tetragonal BaVNiP<sub>2</sub> (I-4m2, tetragonal), (001) plane strained biaxially by +1%; PBEsol+DMFT; electronic heat capacity coefficient γ: 27.385 mJ/(mol K²)
hexagonal LaInO<sub>3</sub> (P6<sub>3</sub>cm, hexagonal); r2SCAN; vibrational entropy (50 K): 9.0 J/(mol K); vibrational entropy (100 K): 32.0 J/(mol K); vibrational entropy (200 K): 79.0 J/(mol K); vibrational entropy (298 K): 117.5 J/(mol K); vibrational entropy (600 K): 196.0 J/(mol K); vibrational entropy (1000 K): 258.0 J/(mol K)
gamma-Ge<sub>3</sub>N<sub>4</sub>; r2SCAN, harmonic; ratio of the lowest phonon gap's upper edge to its lower (1 if there is no gap) by r2SCAN: 1.01; zero-point energy by r2SCAN: 86.2 meV per atom; vibrational entropy at 298 K by r2SCAN: 93.1 J/(mol K) [observed: Ge3N4 (phase not stated): standard entropy 167 J/(mol K) (298 K)]
monoclinic Sr<sub>2</sub>Mn(OH)<sub>6</sub> (P2<sub>1</sub>/c, monoclinic); r2SCAN+U; vibrational entropy (50 K): 20 J/(mol K); vibrational entropy (100 K): 72 J/(mol K); vibrational entropy (200 K): 178 J/(mol K); vibrational entropy (298 K): 264 J/(mol K); vibrational entropy (600 K): 453 J/(mol K); vibrational entropy (1000 K): 609 J/(mol K)
rhombohedral HfTa<sub>2</sub>VC<sub>3</sub> (R3m, rhombohedral), (0001) plane strained biaxially by +1%; PBEsol+DMFT; electronic heat capacity coefficient γ: 17.710 mJ/(mol K²)
orthorhombic Gd<sub>2</sub>SnGeO<sub>7</sub> (Imma, orthorhombic); a learned potential, harmonic, at constant volume, without any electrons' part, on a structure that the potential relaxed and DFT didn't; harmonic heat capacity at 298 K by a learned potential: 208 J/(mol K)
monoclinic Sr<sub>4</sub>Nb<sub>5</sub>O<sub>15</sub> (C2/m, monoclinic); r2SCAN; energy above hull: 1 meV/atom; cohesive energy: 6.54 eV/atom; states at Fermi level: 0.21 per eV per atom; unenhanced Sommerfeld coefficient: 12.2 mJ/(mol K²); density: 5.45 g/cm³
tetragonal LaSbO (I4/mmm, tetragonal); r2SCAN; energy above hull: 17 meV/atom; cohesive energy: 5.56 eV/atom; states at Fermi level: 0.20 per eV per atom; unenhanced Sommerfeld coefficient: 1.44 mJ/(mol K²); density: 6.34 g/cm³; formation energy with spin-orbit coupling: -2.461 eV/atom